crystal & symmetry & functional & remark & net moment [μB/formula unit] \\
\hline
La$_6$RhBi$_2$ & #189 & r2SCAN+rVV10 & - & 1.63 \\
gillespite-type SrCrSi$_4$O$_{10}$ & - & LDA+U & other calculations of this phase find no net moment & 4.0 \\
CsClF4 & Immm & r2SCAN+rVV10 & - & 0.00 \\
La$_3$Mn$_2$As$_2$F$_7$ & #99 & r2SCAN+U & - & 0.00 \\
Y4Ge3 & I-43d & r2SCAN+rVV10 & - & 0.00 \\
NaSb & #14 & r2SCAN+rVV10 & - & 0.00 \\
CsRbSe & P4/nmm & DFT (PBEsol) & - & 0.00 \\
Sc$_3$AsSe$_3$ & #221 & r2SCAN meta-GGA & - & 0.00 \\
Y2NiIn8 & P4/mmm & r2SCAN meta-GGA & - & 0.00 \\
Cs2InCoF6 & Fm-3m & DFT (PBE) & another spin order may be lower & 2.22 \\
Co$_3$Ga$_2$ & #123 & DFT-LDA & doubtful & 2.00 \\
AlCrO3 & R32 & r2SCAN+U & - & 0.00 \\
ScHf2N3 & P63mc & r2SCAN meta-GGA & - & 0.00 \\
YCo4Ni & Cmmm & revPBE & another spin order may be lower & 5.93 \\
Ba$_2$FeCrO$_5$ & #189 & r2SCAN+U & - & 0.00 \\
MnCu$_3$Ge$_2$ & #164 & r2SCAN+rVV10 & - & 0.00 \\
NaBiMn2Cl8 & P2/m & r2SCAN+U+rVV10 & - & 0.00 \\
Sr(PF$_6$)F & #2 & r2SCAN meta-GGA & - & 0.00 \\
PbVO$_2$Se & #123 & DFT-LDA & another spin order may be lower & 1.00 \\
WVO$_4$ & #65 & r2SCAN meta-GGA & - & 2.19 \\
LiAlSi$_2$C$_3$ & #194 & r2SCAN meta-GGA & - & 0.00 \\
NbS$_2$ICl & #2 & optB86b-vdW & - & 0.00 \\
Ho$_3$Pt$_3$PbGe$_2$ & #189 & DFT (PBE) & 4f moments left out & 0.00 \\
SnReS3Se & P3m1 & DFT-LDA & another spin order may be lower & 0.5 \\